Simulation summary

## P41212 TeO2(100) on P2/c ScNbO4(010)
r2SCAN+rVV10 results
separation work: 0.53 J m-2
shortest nearest-neighbour distance across the interface: 2.14 Å
interface dipole potential step ΔV: -0.50 eV

## SeO3 in Cmcm
HSE06+D3 results
remark: doubtful
direction-averaged hole mass mh (harmonic mean): 4.489 m_0

## Ca7Bi3O2 in Cmmm
r2SCAN, from the optical spectrum results
ωp,intra: 2.14 eV

## monoclinic TaMo5 in No. 12, (001) facet, terminated by Mo over Mo, Mo, Mo and Ta and, on the other side, terminated by Mo over Ta
r2SCAN meta-GGA results
surface energy γ̄ (mean of top and bottom surfaces): 3.42 J m-2
average isotropic surface stress (positive = tensile): 3.0 N/m

## monoclinic Sr2Bi2O2S3 in No. 12
r2SCAN meta-GGA results
Froehlich coupling parameter of the electron polaron: 1.94
Eb (electron polaron): 63 meV
e⁻ polaron eff. mass: 0.70 m_0
Fröhlich polaron coupling constant for holes: 2.05
Eb (hole polaron): 68 meV
m_pol (holes): 0.88 m_0

## orthorhombic GaTeBr in No. 36
r2SCAN with spin–orbit coupling results
valence-band spin-splitting energy: 42 meV
α (VB spin splitting): 0.99 eV Å
spin-orbit-induced spin splitting in the conduction band: 33 meV

## pyrite-type CdSe2
DD-r2SCANH with spin-orbit coupling results
DD-r2SCANH minimum direct gap minus fundamental gap: 0.23 eV

## tetragonal La2Rh2AsPO2 in No. 99
r2SCAN meta-GGA results
nearest-neighbour bond length d(Rh–P): 2.33 Å
nearest-neighbour bond length d(La–O): 2.37 Å
nearest-neighbour bond length d(Rh–As): 2.46 Å

## tetragonal Ba4LaS5 in No. 87
r2SCAN+rVV10 results
reflectivity (450 nm): 14 %
reflectivity (550 nm): 10 %
reflectivity (633 nm): 7 %
reflectivity (650 nm): 6 %

## tetragonal RbBa2VO5 in No. 140
r2SCAN meta-GGA results
formation energy from the elements: -2.79 eV per atom

## Ga2AlSb3 in I-4m2
r2SCAN0 results
calculated E_gap: 1.76 eV

## L10 VIr in P4/mmm
r2SCAN meta-GGA results
size of the spin moment per vanadium atom with spin-orbit interaction included: 0.67 Bohr magnetons

## orthorhombic Ba2Tb2Mn4O11 in No. 72
r2SCAN+U results
electron occupation of the 5p subshell per barium atom: 5.9
occupied Ba 5p band centre relative to the VBM: -11.42 eV
electron occupation of the 5d subshell per terbium atom: 1.2
occupied Tb 5d band centre relative to the VBM: -3.65 eV
electron occupation of the 3d subshell per manganese atom: 4.9
occupied Mn 3d band centre relative to the VBM: -3.82 eV

## monoclinic CrVSe3 in No. 11
r2SCAN meta-GGA results
molecular-field ordering temperature: 886 K
Curie–Weiss θ: 381 K
magnon bandwidth: 394 meV
maximum magnon propagation speed: 6.5 km/s
minimum spin-wave velocity: 1.5 km/s

## monoclinic Al2S2Se in No. 12, atomically thin sheet, 2-layer
HSE06+D3 results
calculated minimum direct energy gap: 3.216 eV
direction-averaged hole mass mh (harmonic mean): 0.403 m_0

## Be3N2 in P63/mmc, (10-11) surface, ending in half a plane of N over 2 Be, from the bulk band edges
r2SCAN meta-GGA results
surface ionization potential (IP): 5.14 eV

## trigonal Zr3NbIn2C2 in No. 156
DFT-LDA results
DOS within ~0.2 eV of EF: 0.364 states/eV per atom

## hexagonal NaBaPdH3 in No. 194, hole carriers
HSE06 with spin–orbit coupling results
Seebeck coefficient at 900 K and a carrier concentration of 1e+18 cm⁻³: 696 μV/K
Seebeck coefficient at 900 K and a carrier concentration of 1e+19 cm⁻³: 498 μV/K
Seebeck coefficient at 900 K and a carrier concentration of 1e+20 cm⁻³: 301 μV/K
Seebeck coefficient at 900 K and a carrier concentration of 1e+21 cm⁻³: 119 μV/K

## triclinic Ba2MgMo4(P2O7)4 in No. 1
HSE06 hybrid DFT results
calculated E_gap: 2.77 eV

## InTi2I6 in C2
HSE06 hybrid DFT results
calculated E_gap: 0.90 eV

## IBrCl2 in P-1
DD-r2SCANH results
calculated E_gap: 3.68 eV

## tetragonal WRu5Al4 in No. 123
PET-OMat-S (machine-learned potential) results
lowest q = 0 optical phonon frequency ν_opt (minus sign if imaginary): 69.24 1/cm

## monoclinic NiGe14Si17 in No. 6
r2SCAN meta-GGA results
orbital-resolved DOS at EF for Ni 3d (eV⁻¹ per Ni atom): 0.40
orbital-resolved DOS at EF for Ge 4s (eV⁻¹ per Ge atom): 0.008
orbital-resolved DOS at EF for Ge 4p (eV⁻¹ per Ge atom): 0.049
orbital-resolved DOS at EF for Si 3p (eV⁻¹ per Si atom): 0.042

## amorphous Ag25Te66Se9
r2SCAN+rVV10 results
remark: a learned potential made the glass; this method failed its lab check; its conductivities tend to be low
harmonic (Allen-Feldman) thermal conductivity at 100 K: 0.174 W/m·K
harmonic (Allen-Feldman) thermal conductivity at 150 K: 0.181 W/m·K
harmonic (Allen-Feldman) thermal conductivity at 200 K: 0.184 W/m·K
harmonic (Allen-Feldman) thermal conductivity at 250 K: 0.185 W/m·K
harmonic (Allen-Feldman) thermal conductivity at 400 K: 0.187 W/m·K
harmonic (Allen-Feldman) thermal conductivity at 500 K: 0.187 W/m·K